DFT results

crystal & space group & method & cell volume [Å³] & number of formula units Z \\
\hline
YVO4 & I41/amd & TM & 320.6 & 4 \\